r2SCAN+rVV10 run on Au4Bi2S (Cmmm, no. 65) finished: unit-cell volume = 1828 Å³, number of atoms in the cell = 84, volume per atom = 21.76 Å³